Simulation summary

r2SCAN+rVV10 predicts that a (001) slab of Al2 As1 Li1 S2 [I-4m2] (remark: may be polar) has a surface energy per unit area of 1.4 J/m².

r2SCAN+rVV10 gives a (100) slab of Ag1 C1 N1 O1 [P2<sub>1</sub>/m] (O termination above C, from the bulk band edges) a surface ionization potential of 6.3 eV.

r2SCAN predicts that Co1 Mn1 Ni1 Sb1 [F-43m] has a 5s-projected electron count per Sb site in the occupied bands of 1.6, an antimony 5s band centre (filled states only, Fermi level at zero) of -11.40 eV, a 5p-projected electron count per Sb site in the occupied bands of 3.9 and an antimony 5p band centre (filled states only, Fermi level at zero) of -5.41 eV.

r2SCAN predicts that Cs2 I6 Ta1 [Fm-3m] has a formation energy of -1.3 eV per atom.